{"compound": "PH4Cl", "space_group": "F-43m, cubic", "method": "a learned potential, harmonic, at constant volume, on a structure that the potential relaxed and DFT didn't", "harmonic phonon heat capacity at 298 K calculated with a machine-learned potential [J/(mol K)]": 74.4}